crystal  space group  case  functional  remark  result  lab value
PbBiF₅  C2/c  -  r2SCAN meta-GGA  without LO-TO splitting  highest zone-center phonon frequency 489 cm-1  -
BaYAuTe₃  P2₁/m  -  r2SCAN+rVV10  -  electron mass (along b) 0.28 m_e; electron mass (at 7° from a) 0.30 m_e; electron mass (at 7° from the normal to the ab plane) 1.5 m_e  -
K₂NaTa₃O₉  P3̄m1  substitutional Nb on the Ta site (site 1 of 2), on 1 of 6 sublattice sites  HSE06 hybrid DFT  doubtful: the cells may differ in a second way, such as a distortion that only some of them made, so their differences needn't come from the stated change  calculated widest gap near the Fermi level 3.601 eV; calculated gap between filled and empty levels 3.601 eV  -
Ba₃Sr₄O₇  Immm  Sr monovacancy, Wyck. 4i, x/a = 0, y/b = 0, z/c = 0.43  r2SCAN with HSE06 band edges  further charges may be stable  zero phonon line (electron capture at charge -1) 3.19 eV; relaxation energy (electron capture at charge -1) 0.76 eV; mean phonon energy (electron capture at charge -1) 41 meV; lower bound on the Huang Rhys factor (electron capture at charge -1) 18.4; classical barrier to nonradiative capture (electron capture at charge -1) 1.96 eV; emission peak if radiative (electron capture at charge -1) 2.43 eV  -
Y₂GeMoO₈  I4̄  -  r2SCAN meta-GGA  -  strongest Raman line 881 cm-1; strongest Raman line percent of area 52; strongest Raman line efficiency 840 ×10⁻⁹ per cm per sr; total Raman efficiency 1600 ×10⁻⁹ per cm per sr; mean electronic permittivity 4.36  -
Fr₂YbI₄  I4/mmm  -  r2SCAN+rVV10  -  mean Bader charge (Fr) 0.84 e; mean Bader charge (Yb) 1.47 e; mean Bader charge (I) -0.79 e  -
Pb₄Se₃Te  Imm2  (100)-oriented surface, 9.3 Å thick film  r2SCAN meta-GGA  -  surface energy 0.2 J/m2  -
C₁₃H₆F₅NO₂  P1̄  -  r2SCAN+SOC  -  valence spin splitting 0.00 meV; valence spin splitting coefficient α 0.00 eV Å; conduction spin splitting 0.00 meV; conduction spin splitting coefficient α 0.00 eV Å  -
LiNaAl2Se4  I-42m  -  HSE06 hybrid DFT  -  formation energy -1.2 eV/atom  -
W2Co3Si  P63/mmc  -  r2SCAN+SOC  -  spin magnetisation 0.12 T  -
BaAg₂HfS₄  I222  -  HSE06 hybrid DFT  -  calculated least direct gap 2.23 eV; calculated band gap with spin-orbit coupling 1.82 eV; calculated least direct gap with spin-orbit coupling 2.22 eV  -
Ru₅Rh₇  P2/m  substitutional Au on the Rh site (next to 5 Rh and 7 Ru), on 1 of 14 sublattice sites  DFT (PBEsol)  -  substitution energy 0.9 eV  -
Cr2CoNi6  Fmmm  -  r2SCAN+SOC  -  orbital moments (spins along c, Co) 0.080 μB; orbital moments (spins along a, Co) 0.065 μB  -
MgTi2Ga2  P4/mbm  -  r2SCAN meta-GGA  -  colour CIELAB (L*) 77; colour CIELAB (a*) -3; colour CIELAB (b*) 4; colour CIELAB (C*) 5  -
Ag₄Zn₂Ga₅  C2/m  -  r2SCAN meta-GGA  -  interband ε2 (3 eV) 9.5; interband ε2 (5 eV) 3.2  -
NH₄F·NH₃  Pca2₁  -  r2SCAN+rVV10  without LO-TO splitting  highest zone-center phonon frequency 3508 cm-1  -
N₅₅Si₄₅ glass (2.805 g/cm3)  -  -  r2SCAN+rVV10  a learned potential made the glass; this method failed its lab check; its conductivities tend to be low  Allen-Feldman thermal conductivity (600 K) 1.76 W/(m K)  -
BaY2Si2O7F2  P-1  Ba vacancy  r2SCAN with HSE06 band edges  -  zero phonon line (electron capture at charge -1) 4.93 eV; relaxation energy (electron capture at charge -1) 1.27 eV; mean phonon energy (electron capture at charge -1) 71 meV; lower bound on the Huang Rhys factor (electron capture at charge -1) 18.1; classical barrier to nonradiative capture (electron capture at charge -1) 2.63 eV; emission peak if radiative (electron capture at charge -1) 3.66 eV  -
BaTeSe  Imm2  -  r2SCAN+rVV10  -  reflectance (450 nm) 29 %; reflectance (550 nm) 29 %; reflectance (633 nm) 34 %; reflectance (650 nm) 35 %  -
Mg₂Zn₄TeSSe₄  C2/m  fixed Mg₂Cd₄TeSSe₄ cell  PET-MAD-S 1.6 (machine-learned potential)  -  lowest optical phonon at the zone centre (negative if imaginary) -114.9 cm⁻¹  -
Co₂Sb₂O₅  P4₁2₁2  -  r2SCAN+U+rVV10  -  density 6.15 g/cm³; energy above competing phases 76 meV/atom  -
RaPo  Fm-3m  temperature: 600, carriers: electrons, doping: 19  r2SCAN meta-GGA  -  ratio of the best axis's peak power factor with electrons at 600 K by AMSET to the worst axis's at that doping 1.0; peak figure of merit with electrons at 600 K for an assumed lattice 0.43; electrons' deformation potential 3.0 eV; electronic permittivity, as AMSET was given it 5.9  -
InS  Fm3̄m  -  r2SCAN meta-GGA  -  density 5.45 g/cm³; energy above competing phases 167 meV/atom; cohesive energy 3.22 eV/atom; states at Fermi level 0.51 per eV per atom  InS (orthorhombic, Pnnm): density = 5.2 g/cm³ (298 K)
Ni(111) coating on Hf-ended SrHfO₃(101)  -  -  r2SCAN+rVV10 with HSE06 band edges  -  electron barrier 2.97 eV  -
Na₂MgHgF₆  R3  -  DFT-LDA  -  mean electron effective mass 0.62 m_e  -
SrCo2Br6  C2/c  -  r2SCAN+U+rVV10  -  electrons per atom (filled shells, Co 3d) 7.3; band centre from the valence band top (filled shells, Co 3d) -3.43 eV; electrons per atom (filled shells, Br 4p) 5.6; band centre from the valence band top (filled shells, Br 4p) -1.75 eV  -
Sc₃Cu₃SiGe₂  P6̄2m  -  PET-OMat-S (machine-learned potential)  -  formation energy -0.7 eV/atom  -
La₄As₂SeS  Imma  -  r2SCAN+rVV10  -  width of hyperbolic range 0.00 eV; mean interband ε2 from 800 to 2500 nm 0.58  -
TiWSe₂Te₂  P3m1  -  rVV10  -  volume 25 Å³/atom  -
Sr₃Ca₅Mn₅Ti₃O₂₄  P1  -  r2SCAN+U  -  energy above hull 25 meV/atom; density 4.81 g/cm³  -
NiPdTe₃  Pm  -  r2SCAN meta-GGA  -  states at Fermi level with spin-orbit coupling 0.48 per eV per atom  -
TiWP  P6̄2m  -  r2SCAN meta-GGA  -  field gradient Vzz (Ti) -3.63 ×10²¹ V/m²; field gradient's asymmetry (Ti) 0.97; quadrupole coupling size (Ti) 21.7 MHz; highest NQR line (Ti) 4.18 MHz; field gradient Vzz (W) 9.12 ×10²¹ V/m²; field gradient's asymmetry (W) 0.34  -